Calculated properties

Within r2SCAN+rVV10, Si0.75Al0.25O1.875 glass (remark: a learned potential made the glass) is found to have a S_vib(300 K) of 1.72 k_B per atom and a zero-point vibrational energy (ZPVE) of 102 meV atom⁻¹.
Within r2SCAN+rVV10, Sn0.35In0.26Ga0.24Si0.15O1.75 glass (remark: a learned potential made the glass) is found to have a S_vib(300 K) of 2.31 k_B per atom and a zero-point vibrational energy (ZPVE) of 73.3 meV atom⁻¹.
Within r2SCAN+rVV10, Si0.92B0.08OxNy glass (N/(N+O) = 0.59) (remark: a learned potential made the glass) is found to have a S_vib(300 K) of 1.31 k_B per atom and a zero-point vibrational energy (ZPVE) of 111 meV atom⁻¹.
Within r2SCAN meta-GGA, glassy B13Co62P25 (remark: a learned potential made the glass) is found to have a S_vib(300 K) of 2.84 k_B per atom and a zero-point vibrational energy (ZPVE) of 51.7 meV atom⁻¹.
amorphous Hf oxynitride with 31% N was studied in r2SCAN+rVV10 (remark: a learned potential made the glass), where its S_vib(300 K) equals 2.50 k_B per atom and its zero-point vibrational energy (ZPVE) equals 67.4 meV atom⁻¹.
glassy Al10Co74Si5Zr11 was studied in r2SCAN meta-GGA (remark: a learned potential made the glass), where its S_vib(300 K) equals 3.58 k_B per atom and its zero-point vibrational energy (ZPVE) equals 37.2 meV atom⁻¹.
Within r2SCAN+rVV10, As32Ge38S30 glass (remark: a learned potential made the glass) is found to have a S_vib(300 K) of 4.14 k_B per atom and a zero-point vibrational energy (ZPVE) of 33.7 meV atom⁻¹.
B0.37Si0.32Y0.31OxNy glass (N/(N+O) = 0.5) was studied in r2SCAN+rVV10 (remark: a learned potential made the glass), where its S_vib(300 K) equals 1.73 k_B per atom and its zero-point vibrational energy (ZPVE) equals 103 meV atom⁻¹.
Within r2SCAN+rVV10, As49Te51 glass (remark: a learned potential made the glass) is found to have a S_vib(300 K) of 5.51 k_B per atom and a zero-point vibrational energy (ZPVE) of 21.6 meV atom⁻¹.
Within r2SCAN+rVV10, (SiO2)0.722(Na2O)0.278 glass (remark: a learned potential made the glass) is found to have a S_vib(300 K) of 2.18 k_B per atom and a zero-point vibrational energy (ZPVE) of 87.6 meV atom⁻¹.
Within r2SCAN+rVV10, Si0.55Al0.45O1.775 glass (remark: a learned potential made the glass) is found to have a S_vib(300 K) of 1.66 k_B per atom and a zero-point vibrational energy (ZPVE) of 98.9 meV atom⁻¹.
Within r2SCAN+rVV10, As7In16Se55Te22 glass (remark: a learned potential made the glass) is found to have a S_vib(300 K) of 5.40 k_B per atom and a zero-point vibrational energy (ZPVE) of 22.2 meV atom⁻¹.
glassy B12Co64Fe7Zr17 was studied in r2SCAN meta-GGA (remark: a learned potential made the glass), where its S_vib(300 K) equals 3.46 k_B per atom and its zero-point vibrational energy (ZPVE) equals 40.9 meV atom⁻¹.
C–H glass (92 at.% C and 8 at.% H, ρ = 3.156 g/cm³) was studied in r2SCAN+rVV10 (remark: a learned potential made the glass; the glass is under strong stress), where its S_vib(300 K) equals 0.380 k_B per atom and its zero-point vibrational energy (ZPVE) equals 188 meV atom⁻¹.
Ta0.59Ba0.23Si0.18O2.065 glass was studied in r2SCAN+rVV10 (remark: a learned potential made the glass), where its S_vib(300 K) equals 2.55 k_B per atom and its zero-point vibrational energy (ZPVE) equals 73.0 meV atom⁻¹.
Within r2SCAN+rVV10, As12Ge24Te64 glass (remark: a learned potential made the glass) is found to have a S_vib(300 K) of 5.62 k_B per atom and a zero-point vibrational energy (ZPVE) of 20.7 meV atom⁻¹.
Sb48Se23Te29 glass was studied in r2SCAN+rVV10 (remark: a learned potential made the glass), where its S_vib(300 K) equals 5.81 k_B per atom and its zero-point vibrational energy (ZPVE) equals 18.6 meV atom⁻¹.
Within r2SCAN+rVV10, Ga0.74Sn0.26O1.63 glass (remark: a learned potential made the glass) is found to have a S_vib(300 K) of 2.29 k_B per atom and a zero-point vibrational energy (ZPVE) of 70.8 meV atom⁻¹.
Ge17Sb8Te75 glass was studied in r2SCAN+rVV10 (remark: a learned potential made the glass), where its S_vib(300 K) equals 5.93 k_B per atom and its zero-point vibrational energy (ZPVE) equals 18.3 meV atom⁻¹.
Si0.8Al0.12Ca0.08O1.86 glass was studied in r2SCAN+rVV10 (remark: a learned potential made the glass), where its S_vib(300 K) equals 1.76 k_B per atom and its zero-point vibrational energy (ZPVE) equals 101 meV atom⁻¹.
Within r2SCAN+rVV10, As5Ge46Sb19Te30 glass (remark: a learned potential made the glass) is found to have a S_vib(300 K) of 5.17 k_B per atom and a zero-point vibrational energy (ZPVE) of 23.4 meV atom⁻¹.
Within r2SCAN+rVV10, Zr0.51Ba0.28Ti0.21O1.72 glass (remark: a learned potential made the glass) is found to have a S_vib(300 K) of 2.59 k_B per atom and a zero-point vibrational energy (ZPVE) of 63.7 meV atom⁻¹.
Ta0.64Al0.19Hf0.17O2.225 glass was studied in r2SCAN+rVV10 (remark: a learned potential made the glass), where its S_vib(300 K) equals 2.31 k_B per atom and its zero-point vibrational energy (ZPVE) equals 74.4 meV atom⁻¹.
Within r2SCAN+rVV10, Sb5Se48Te47 glass (remark: a learned potential made the glass) is found to have a S_vib(300 K) of 5.80 k_B per atom and a zero-point vibrational energy (ZPVE) of 19.5 meV atom⁻¹.
Within r2SCAN+rVV10, Ge28Sb19Se25Te28 glass (remark: a learned potential made the glass) is found to have a S_vib(300 K) of 5.41 k_B per atom and a zero-point vibrational energy (ZPVE) of 21.8 meV atom⁻¹.
Ge7S25Se68 glass was studied in r2SCAN+rVV10 (remark: a learned potential made the glass), where its S_vib(300 K) equals 4.93 k_B per atom and its zero-point vibrational energy (ZPVE) equals 29.7 meV atom⁻¹.
Si–B–H glass (38 at.% Si, 37 at.% B and 25 at.% H, ρ = 2.259 g/cm³) was studied in r2SCAN+rVV10 (remark: a learned potential made the glass), where its S_vib(300 K) equals 1.37 k_B per atom and its zero-point vibrational energy (ZPVE) equals 133 meV atom⁻¹.
Zn0.38Sn0.37In0.25O1.495 glass was studied in r2SCAN+rVV10 (remark: a learned potential made the glass), where its S_vib(300 K) equals 2.60 k_B per atom and its zero-point vibrational energy (ZPVE) equals 62.8 meV atom⁻¹.
Ta0.58Si0.25Hf0.17O2.29 glass was studied in r2SCAN+rVV10 (remark: a learned potential made the glass), where its S_vib(300 K) equals 2.32 k_B per atom and its zero-point vibrational energy (ZPVE) equals 78.7 meV atom⁻¹.
Ta0.54Si0.25Zr0.21O2.27 glass was studied in r2SCAN+rVV10 (remark: a learned potential made the glass), where its S_vib(300 K) equals 2.25 k_B per atom and its zero-point vibrational energy (ZPVE) equals 78.7 meV atom⁻¹.
Hf0.67Zr0.33OxNy glass (N/(N+O) = 0.14) was studied in r2SCAN+rVV10 (remark: a learned potential made the glass), where its S_vib(300 K) equals 2.39 k_B per atom and its zero-point vibrational energy (ZPVE) equals 67.8 meV atom⁻¹.
Within r2SCAN+rVV10, Si–H glass (68 at.% Si and 32 at.% H, ρ = 1.842 g/cm³) (remark: a learned potential made the glass; the alloy has partly unmixed) is found to have a S_vib(300 K) of 1.98 k_B per atom and a zero-point vibrational energy (ZPVE) of 106 meV atom⁻¹.